Calculated properties

Within r2SCAN+rVV10, monoclinic TaSe3(001) on an aragonite-type LaBO3(101) substrate (remark: this method failed a lab check: work of separation) is found to have a work of separation of 0.402 J/m².